First-principles data

r²SCAN+D3(BJ) predicts that monoclinic Bi2InO4F [C2/m] has a lowest zone-center optical phonon frequency (negative if imaginary) of 57.34 cm^-1, a relative permittivity εr (electronic contribution, averaged over directions) of 5.397 and a long-wavelength index of refraction (isotropic average) of 2.323.
r²SCAN+rVV10 gives C28H30N4O4 [P-1] an electron density-of-states effective mass of 3.5 m_e, an effective density of states for electrons at T = 300 K of 1.6e+20 per cm³, a gap to the next-higher conduction band of 0.30 eV, a hole effective mass mp* of 4.7 m_e, a hole density-of-states effective mass of 8.9 m_e and an effective density of states at the valence band edge at 300 K of 6.7e+20 per cm³.
r²SCAN+rVV10 gives RuIrTe6 [P-1] a ρ × λ (worst axis) of 37.3 ×10⁻¹⁶ Ω m².
r2SCAN gives tantalum on the niobium site (Ta_Nb) (site 1 of 2) in a sheet of Nb2Se3 (1 in every 14 substituted) a D(E) averaged from about 0.4 eV below to about 0.4 eV above EF of 0.381 states/eV per atom.
Boltzmann equation in the hybrid HSE06 gives trigonal Mg2ZnAs2 [P3m1] (temperature: 300) an average κL at 300 K (HSE06, BTE) of 1.73 W/mK, a smallest principal value of the HSE06 BTE lattice thermal conductivity tensor at 300 K of 1.23 W/mK, a lattice thermal conductivity anisotropy ratio κ_max/κ_min at 300 K (BTE, HSE06) of 1.62, a HSE06-BTE average phonon linewidth normalized by frequency at 300 K of 4.34 % and a proportion of lattice thermal conductivity due to interband phonon tunnelling at 300 K (Boltzmann transport, HSE06) of 12.83 %.
r²SCAN+SOC gives hole transport in orthorhombic CaSn2O5 [Cmcm] a Seebeck coefficient at 900 K and a carrier concentration of 1e+18 cm⁻³ of 835 μV/K, a Seebeck coefficient at 900 K and a carrier concentration of 1e+19 cm⁻³ of 636 μV/K, a Seebeck coefficient at 900 K and a carrier concentration of 1e+20 cm⁻³ of 438 μV/K and a Seebeck coefficient at 900 K and a carrier concentration of 1e+21 cm⁻³ of 240 μV/K.
r²SCAN+SOC predicts that InGaN2 [Pmc21] (remark: The undoped crystal's own electrons and holes change the coefficient by 10 μV/K or more up to 10¹⁸ per cm³ at 900 K, and the second set's often at heavier doping and lower temperature too. Those values hang on the gap, and on giving electrons and holes the same relaxation time. r2SCAN usually makes a gap too narrow. HSE06 gives these bands a gap of 1.60 eV) has a S_undoped(600 K) with DOS scattering of -686 μV/K and a S_undoped(900 K) with DOS scattering of -442 μV/K.
PBEsol gives A15 V3Ge ([001]–[110] shear strain: +3.6%) (remark: without LO-TO splitting) a top zone-centre optical mode of 289 cm^-1.
r²SCAN+SOC predicts that conduction electrons in orthorhombic BaCaMgAsP [Cmc21] has a Seebeck coefficient at 900 K and a carrier concentration of 1e+18 cm⁻³ of -552 μV/K, a Seebeck coefficient at 900 K and a carrier concentration of 1e+19 cm⁻³ of -364 μV/K, a Seebeck coefficient at 900 K and a carrier concentration of 1e+20 cm⁻³ of -186 μV/K and a Seebeck coefficient at 900 K and a carrier concentration of 1e+21 cm⁻³ of -89 μV/K.
PET-OMat-S (machine-learned potential) gives ScGaAl2N4 [P3m1] (at 6 GPa) a κl,avg (300 K) of 69.42 W/mK, a lattice contribution to the thermal conductivity normal to the c axis at 300 K of 88.56 W/mK, a κL,c(300 K) of 31.14 W/mK and a lattice thermal conductivity (κxx + κyy + κzz)/3 at 300 K with one isotope per element of 71.11 W/mK.
r2SCAN predicts that orthorhombic ScMnNi [Imma] has a largest atomic magnetic moment of 3.29 μB, a magnetisation μ0M of 0.78 T, a spin polarization ratio at the Fermi energy (absolute value) of 38 % and an energy advantage of parallel spin alignment over the best alternative arrangement of 37 meV per magnetic atom.
r²SCAN+rVV10 predicts that Fm-3m TiN(100) on I-4 ZnGa2Te4(100) (remark: this method failed a lab check: work of separation) has an ideal work of separation of 0.571 J m-2.
r²SCAN+D3(BJ) gives La2CuAuZn4Ge2 [Amm2] an average volume per atom of 19.1 A^3/atom.
r2SCAN gives CaRh4Si2 [P42/mnm] a calcium 3d density of states at the Fermi energy per eV per calcium atom of 0.19, a rhodium 4d density of states at the Fermi energy per eV per rhodium atom of 1.03 and a silicon 3p density of states at the Fermi energy per eV per silicon atom of 0.28.
PBEsol predicts that monoclinic HfVSi2O7 [C2] (under 3 GPa pressure) has a net spin moment of 0.27 μB per atom.
BLYP predicts that cubic barium stannate [Pm-3m] has a ΔEf of -2.15 eV/atom.
r2SCAN gives Ti–Zr–Cu glass (70 at.% Ti, 22 at.% Zr and 8 at.% Cu) (remark: a learned potential made the glass) a gravimetric density of 5.349 g/cm3, a mean coordination number of 12.077, a mean bond distance of 2.937 Å and a formation energy per atom of 0.107 eV/atom.
HSE06 gives monoclinic LaMn7O12 a me* (lightest direction) of 0.51 m_e, an electron effective mass along the heaviest direction of 1.7 m_e, an electron density-of-states effective mass of 0.58 m_e, an effective density of states for electrons at T = 300 K of 1.1e+19 per cm³, a hole effective mass mp* of 1.2 m_e and a hole effective mass along the lightest direction of 0.76 m_e.
r2SCAN predicts that the (011) surface of Sc3AsSe2 [Immm] (ending in half a plane of Sc over Se, Sc and As) has an E_vac − EF of 2.36 eV.
PBEsol+DMFT predicts that monoclinic VTiNbS6 [Cm] (uniaxially strained by -1.5% along [010]) has a largest local d moment surviving at long times in the paramagnet of 0.721 μB, a largest instantaneous d-shell moment m_inst of 1.866 μB and a quasiparticle mass enhancement of 1.441.
r²SCAN with HSE06 band edges predicts that a tantalum-on-indium antisite defect (Ta_In) in wolframite indium tantalate has a zero-phonon line energy E_ZPL for capture of a hole by the defect with charge +1 of 4.41 eV, a ⟨ħω⟩ (h⁺ capture, initial q = +1) of 83 meV and a PL band maximum ħω_max for radiative capture of a VBM hole in charge state +1 of 3.87 eV.
r2SCAN predicts that Ba3Ga2Sn4 [C2/m] has a spectral reflectance R(λ) at 450 nm of 54 %, a spectral reflectance R(λ) at 550 nm of 51 %, a spectral reflectance R(λ) at 633 nm of 50 % and a spectral reflectance R(λ) at 650 nm of 49 %.
PET-OMat-S (machine-learned potential) predicts that rhombohedral Pt2NiCuAl2 [R3m] has a ΔEf of -0.42 eV/atom.
r²SCAN+rVV10 gives an orthorhombic Ba3Sr4O7(107) slab [Immm] a VBM depth below vacuum of 3.32 eV.